Computed values

| Compound | Space group | Theory | Result |
|---|---|---|---|
| monoclinic bismuth chromite | C2/c | r2SCAN meta-GGA | cell volume V (Z = 8) 474.4 Å³ |
| RbCrF6 | R-3 | r²SCAN+U | cell volume V (hexagonal axes, 24 atoms) 358.6 Å³; volume per atom 14.94 Å³ |
| monoclinic VIr | C2/m | r2SCAN meta-GGA | cell volume V 54.80 Å³; number of formula units Z 2 |
| rhombohedral Zr₅As₂Te₄ | R-3m | r²SCAN+rVV10 | cell volume V (hexagonal axes, 33 atoms) 804.9 Å³ |
| TcB3O8 | P212121 | r²SCANh | cell volume V 647.5 Å³; number of atoms in the cell 48 |
| monoclinic CoInSi | P2₁/m | HISS | cell volume V 89.55 Å³; number of formula units Z 2 |
| monoclinic AgCu₅S₄ | Cm | r2SCAN meta-GGA | cell volume V 324.2 Å³; number of atoms in the cell 20 |
| rhombohedral NaBaSr₃Ta₃O₁₂ | R-3m | MACE-MPA-0 (machine-learned potential) | cell volume V (hexagonal axes) 844.4 Å³; number of atoms in the cell 60 |